Task: estimate the r²SCAN result for a (001)-oriented film of MnAl2Ge (film thickness ~8 Å, plane indexed on the ordered lattice, Ga replacing the outermost Al atoms) (remark: doubtful).
Answer: work function 4.4 eV

Q: What does r2SCAN+U give for LiHf2VF11 (C2/m, no. 12)?
A: The Neel temperature is 1.4 K, the mean field temperature is 2.7 K, the Curie Weiss temperature is -3.0 K, the magnon bandwidth is 0.49 meV, the fastest magnon speed is 0.33 km/s and the slowest magnon speed is 0.07 km/s.

Q: What does HSE06 with spin–orbit coupling give for CB electrons in VRuAs (F-43m, no. 216)?
A: The Seebeck coefficient at 300 K (doping 1e+18 per cm³) is -605 μV/K, the Seebeck coefficient at 300 K (doping 1e+19 per cm³) is -408 μV/K, the Seebeck coefficient at 300 K (doping 1e+20 per cm³) is -217 μV/K and the Seebeck coefficient at 300 K (doping 1e+21 per cm³) is -87 μV/K.

Q: What does r²SCAN give for CaTi(PO4)2 (C2/c, no. 15)?
A: The electronic permittivity is 3.44, the ionic permittivity is 9.77, the refractive index is 1.85, the birefringence is 0.113, the reflectance below the gap is 0.090 and the electronic polarisability is 15.6 Å³ per formula unit.